Calculated properties

[r2SCAN] orthorhombic Rb₂NiAuO₄ in Amm2, orthorhombic: cell volume V (16 atoms) = 330.7 Å³
[r2SCAN] hexagonal Li₃O₂ in P6₃/mmc, hexagonal: cell volume V = 92.80 Å³, number of atoms in the cell = 10